First-principles data

triclinic C21H16ClNO (No. 2) by r2SCAN+rVV10 -> mean Bader charge (C) 0.06 e, mean Bader charge (H) 0.09 e, mean Bader charge (O) -1.20 e, mean Bader charge (N) -1.35 e, mean Bader charge (Cl) -0.25 e
MgIrBr6 (C2/m) by r2SCAN+rVV10 -> mean Bader charge (Mg) 1.71 e, mean Bader charge (Ir) 0.79 e, mean Bader charge (Br) -0.42 e
rhombohedral Ba7NbB6O18 (No. 148) by r²SCAN -> mean Bader charge (Ba) 1.63 e, mean Bader charge (Nb) 2.53 e, mean Bader charge (B) 2.39 e, mean Bader charge (O) -1.57 e
BaZrWO6 (P-31c) by r²SCAN -> mean Bader charge (Ba) 1.72 e, mean Bader charge (Zr) 2.66 e, mean Bader charge (W) 3.14 e, mean Bader charge (O) -1.25 e
hexagonal PdSc6Sb2 (No. 189) by r²SCAN -> mean Bader charge (Sc) 1.31 e, mean Bader charge (Pd) -3.30 e, mean Bader charge (Sb) -2.27 e
rhombohedral In2PbNaBr6 (No. 146) by r2SCAN+rVV10 -> mean Bader charge (Na) 0.88 e, mean Bader charge (Pb) 1.21 e, mean Bader charge (In) 0.93 e, mean Bader charge (Br) -0.66 e
YGe3 (Cmcm) by r²SCAN -> mean Bader charge (Y) 1.62 e, mean Bader charge (Ge) -0.54 e
cubic ZnCuPtRh (No. 216) by r²SCAN -> mean Bader charge (Rh) -0.22 e, mean Bader charge (Pt) -0.68 e, mean Bader charge (Cu) 0.31 e, mean Bader charge (Zn) 0.59 e